## Pd6Pt2Al (space group P4_2/mnm, #136)
r²SCAN results
field gradient Vzz (Al): 0.57 ×10²¹ V/m²
field gradient's asymmetry (Al): 0.23
quadrupole coupling size (Al): 2.04 MHz
highest NQR line (Al): 0.604 MHz

## Hf4NiP (space group P4/mcc, #124)
r²SCAN results
field gradient Vzz (Hf): 7.92 ×10²¹ V/m²
field gradient's asymmetry (Hf): 0.18
quadrupole coupling size (Hf): 646 MHz
highest NQR line (Hf): 138 MHz
field gradient Vzz (Ni): 3.16 ×10²¹ V/m²
field gradient's asymmetry (Ni): 0.00

## Pb3Cu2I8 (space group C2/m, #12)
r²SCAN+rVV10 results
field gradient Vzz (Cu): 8.14 ×10²¹ V/m²
field gradient's asymmetry (Cu): 0.00
quadrupole coupling size (Cu): 43.3 MHz
highest NQR line (Cu): 21.7 MHz

## Y2PdSi3 (space group P6/mmm, #191)
r²SCAN results
field gradient Vzz (Pd): 5.42 ×10²¹ V/m²
field gradient's asymmetry (Pd): 0.00
quadrupole coupling size (Pd): 86.4 MHz
highest NQR line (Pd): 25.9 MHz
field gradient Vzz (Si): 1.51 ×10²¹ V/m²
field gradient's asymmetry (Si): 0.79

## Ca2Rh2Si (space group C2/c, #15)
r²SCAN results
field gradient Vzz (Ca): -3.99 ×10²¹ V/m²
field gradient's asymmetry (Ca): 0.99
quadrupole coupling size (Ca): 3.94 MHz
highest NQR line (Ca): 0.755 MHz
field gradient Vzz (Rh): -13.5 ×10²¹ V/m²
field gradient's asymmetry (Rh): 0.22

## YIrAl11 (space group C2/m, #12)
r²SCAN results
field gradient Vzz (Y): -2.24 ×10²¹ V/m²
field gradient's asymmetry (Y): 0.44

## CeAgTeS (space group R-3m, #166)
r²SCAN+rVV10 results
field gradient Vzz (Ag): -0.74 ×10²¹ V/m²
field gradient's asymmetry (Ag): 0.00
field gradient Vzz (Te): 3.43 ×10²¹ V/m²
field gradient's asymmetry (Te): 0.00
field gradient Vzz (S): -0.79 ×10²¹ V/m²
field gradient's asymmetry (S): 0.00

## La2MnAlS6 (space group P2_1/c, #14)
r²SCAN results
field gradient Vzz (La): 4.18 ×10²¹ V/m²
field gradient's asymmetry (La): 0.87
quadrupole coupling size (La): 20.8 MHz
highest NQR line (La): 4.10 MHz
field gradient Vzz (Mn): -1.15 ×10²¹ V/m²
field gradient's asymmetry (Mn): 0.98